Nb$_2$Fe$_3$Al in P4/mmm, no. 123 was studied in MGGAC (remark: another spin order may be lower), where its total spin moment per formula unit equals 0.97 μB. CoNi$_5$Al$_2$ in I4/mmm, no. 139 was studied in PBEsol, where its total spin moment per formula unit equals 2.54 μB. Co$_7$Ni in Immm, no. 71 was studied in PBEsol (remark: another spin order may be lower), where its total spin moment per formula unit equals 11.94 μB. Within PBEsol, ReSi in P213 is found to have a total spin moment per formula unit of 0.00 μB. Within r2SCAN+rVV10, CsSb$_2$S$_4$ in P$\bar{1}$, no. 2 is found to have a total spin moment per formula unit of 0.00 μB. Fe$_5$Pt$_6$Mn in Cmmm, no. 65 was studied in r2SCAN (remark: other calculations of this phase find no net moment), where its total spin moment per formula unit equals 22.27 μB. MgCd4Se5 in I-4 was studied in r2SCAN+rVV10, where its total spin moment per formula unit equals 0.00 μB. URe$_2$C$_2$ in P$\bar{3}$m1, no. 164 was studied in r2SCAN, where its total spin moment per formula unit equals 0.00 μB.